r²SCAN predicts that Mn3C2 [R-3c] has an elastic constant C11 of 375 GPa, an elastic constant C12 of 194 GPa, an elastic constant C13 of 162 GPa, an elastic constant C33 of 384 GPa, an elastic constant C44 of 128 GPa and an elastic constant C14 of 11.7 GPa.